DFT results

BaLa2ZnO5 (space group I4/mcm), valence-band holes by HSE06 + spin-orbit coupling -> highest power factor over relaxation time (300 K) 8.4 ×10¹⁰ W/(m K² s), highest power factor over relaxation time (600 K) 23 ×10¹⁰ W/(m K² s), highest power factor over relaxation time (900 K) 32 ×10¹⁰ W/(m K² s)
cubic CoGa (111) grown on hexagonal MnTe (0001) by r2SCAN+rVV10 (remark: this method failed a lab check: work of separation) -> work of separation 2.90 J/m²
neodymium oxyselenide (Nd2O2Se) (space group P-3m1), T = 300 K by DFT (r2SCAN) -> median free path (heat carriers) 47 nm, median speed (heat carriers) 2.4 km/s, median lifetime (heat carriers) 20 ps
Sr2GaRuO6 (space group Fm-3m) by DFT (r2SCAN) -> mean spins with what they induce (Ru) 2.88 μB
Sc3Ir4Ga (space group Pmmm) by DFT (r2SCAN) -> states at the Fermi level per eV per atom of its element (Sc 3d) 0.042, states at the Fermi level per eV per atom of its element (Ir 5d) 0.17, states at the Fermi level per eV per atom of its element (Ga 4s) 0.019, states at the Fermi level per eV per atom of its element (Ga 4p) 0.042
Tl3PbCu2F9 (space group C2) by r2SCAN+U -> formation energy -2.0 eV per atom
ZrPTe (space group Immm) by DFT (r2SCAN) -> volume 23 Å³ per atom
ScPdGa (space group P6_3/mmc) by DFT (r2SCAN) -> mean Bader charge (Sc) 1.58 e, mean Bader charge (Pd) -1.32 e, mean Bader charge (Ga) -0.26 e
Sr2GeSbAs (space group P2_1/m) by hybrid DFT (HSE06) -> calculated band gap 0.0 eV
MgNi2Zn (space group I4/mmm) by DFT (r2SCAN) -> calculated band gap 0.0 eV
RaPbCl4 (space group P4/mmm) by r2SCAN+rVV10 shifted to the HSE06 gap -> refractive index at 589 nm (across c) 1.93, refractive index at 589 nm (along c) 1.92
RhPdCuAl (space group F-43m) by vdW-DF-cx -> formation energy -0.6 eV per atom